At the r2SCAN level, orthorhombic GdIn3O6 in Pcca shows a total magnetic moment per formula unit of 0.00 μB. At the r2SCAN level, Tl2In4Ga4Te19 in P-4 shows a total magnetic moment per formula unit of 0.00 μB. According to revPBE, theta-Fe4Al13 has a total magnetic moment per formula unit of 0.00 μB. According to PBE, Ca3Be2F10 in P-1 has a total magnetic moment per formula unit of 0.00 μB. At the r²SCAN+rVV10 level, BaNiS2 in Cmcm shows a total magnetic moment per formula unit of 0.00 μB. According to LDA, tetragonal CrMnAl2 in P4/mmm (remark: another spin order may be lower) has a total magnetic moment per formula unit of 2.48 μB. At the r²SCAN+rVV10 level, triclinic AtIBr in P-1 shows a total magnetic moment per formula unit of 0.00 μB. At the LDA+SOC level, cubic VHg in Pm-3m (remark: not the ground state) shows a total magnetic moment per formula unit of 0.9 μB. According to HSE06, Zr2FeAl3 in R-3m has a total magnetic moment per formula unit of 2.55 μB. According to r²SCAN+rVV10, tetragonal HfZr2Si2 in P4/mbm has a total magnetic moment per formula unit of 0.00 μB. According to PBEsol+SOC, FeIr2Co in Pmmn (remark: another spin order may be lower) has a total magnetic moment per formula unit of 2.40 μB. At the r2SCAN level, SrLaScO4 in Cmcm shows a total magnetic moment per formula unit of 0.00 μB. According to r2SCAN, orthorhombic Ba2Ge in Pnma has a total magnetic moment per formula unit of 0.00 μB. At the r2SCAN level, orthorhombic Ca2ZnSi3 in Fmmm shows a total magnetic moment per formula unit of 0.00 μB. At the HISS level, tetragonal NpPd2Si2 in I4/mmm (remark: not the ground state) shows a total magnetic moment per formula unit of 4.35 μB. According to r²SCAN+rVV10, orthorhombic GaHfF7 in Pca2_1 has a total magnetic moment per formula unit of 0.00 μB. At the MS2 level, SnReS3Se in P3m1 (remark: another spin order may be lower) shows a total magnetic moment per formula unit of 1.15 μB. According to r²SCAN+U, Li2Fe4O7 in P1 has a total magnetic moment per formula unit of 0.00 μB. According to HSE12, orthorhombic Cd5MnPt6 in Immm (remark: another spin order may be lower) has a total magnetic moment per formula unit of 4.76 μB. At the CAM-B3LYP level, tetragonal MgMnTe2 in P-4m2 (remark: not the ground state) shows a total magnetic moment per formula unit of 5.0 μB. According to r2SCAN, orthorhombic Y2Cu in Pnma has a total magnetic moment per formula unit of 0.00 μB. According to r²SCANh, LiBO2 in R3 has a total magnetic moment per formula unit of 0.00 μB. At the r²SCAN+U level, orthorhombic TlMnPO4 in Pna2_1 shows a total magnetic moment per formula unit of 0.00 μB. According to HSEsol, tetragonal Mg3BePo4 in I-42m has a total magnetic moment per formula unit of 0.00 μB. According to r2SCAN, Sr3SiO5 in P4/ncc has a total magnetic moment per formula unit of 0.00 μB. According to vdW-DF2, orthorhombic Hf4Fe4Cu2Rh2AlIn3 in Fmm2 has a total magnetic moment per formula unit of 0.00 μB. According to r2SCAN, tetragonal Hf2TiN3 in I4/mmm has a total magnetic moment per formula unit of 0.00 μB. According to r²SCAN+rVV10, monoclinic As2SeS2 in P2_1/c has a total magnetic moment per formula unit of 0.00 μB. At the r2SCAN level, cubic Ni6Zn2C in Fm-3m shows a total magnetic moment per formula unit of 0.00 μB. At the r2SCAN level, Li2EuSiS4 in I-42m (remark: the magnetic order is undecided) shows a total magnetic moment per formula unit of 7.00 μB. According to r²SCAN+rVV10, Ca4Bi2O in I4/mmm has a total magnetic moment per formula unit of 0.00 μB. At the r²SCAN0 level, CsCaAlF6 in F-43m shows a total magnetic moment per formula unit of 0.00 μB.